First-principles data

Zr3SeS2H3Cl3 in Cm, #8 by rVV10 -> volume of the conventional unit cell 425.2 Å³, number of atoms in the cell 24, volume per atom 17.72 Å³
NaNd2FeO6 in P21/c, #14 by r2SCAN+U -> cell volume (20 atoms) 243.8 Å³
Co2TiSnO6 in R3, #146 by rigid-ion Morse (force field) -> cell volume V (hexagonal axes, 30 atoms) 331.1 Å³
Rh5Cd2B2As in P4/mbm, #127 by LDA -> cell volume V (20 atoms) 256.0 Å³
KNbOI4 in C2, #5 by r2SCAN+rVV10 -> cell volume V (Z = 2) 459.8 Å³
Zn2GeSiAs4 in I-42m, #121 by PET-OMat-S (machine-learned potential) -> cell volume V 366.4 Å³, number of atoms in the cell 16, volume per atom 22.90 Å³
PdAuAg6 in P4/mmm, #123 by PBEsol -> cell volume V 131.2 Å³, number of atoms in the cell 8, volume per atom 16.40 Å³
InCu3O2 in P2, #3 by PBEsol -> volume of the unit cell (Z = 2) 180.4 Å³
TlAgF2 in R-3m by r2SCAN -> cell volume (hexagonal axes, 12 atoms) 207.1 Å³
CdSc4Zr in P4/mmm, #123 by vdW-DF2 -> cell volume V 145.8 Å³, number of atoms in the cell 6, volume per atom 24.31 Å³
CaMg2Cu2 in C2/m, #12 by r2SCAN -> cell volume 212.8 Å³, number of atoms in the cell 10
RbK2H3 in Immm, #71 by r2SCAN -> unit cell volume 303.1 Å³, number of formula units Z 2
Pb3BiCuSnTe6 in P63 by PBEsol -> cell volume V 776.2 Å³, number of atoms in the cell 24, volume per atom 32.34 Å³
WTc2Si in Fm-3m, #225 by r2SCAN -> cell volume V 223.7 Å³, number of atoms in the cell 16, volume per atom 13.98 Å³
Ni2AuSn in Fm-3m, #225 by GAM -> unit cell volume 240.2 Å³, number of atoms in the cell 16
Ir2Cl3Br3 in Pm by PBE+D3(BJ) -> unit cell volume 421.7 Å³, number of formula units Z 2, volume per atom 26.35 Å³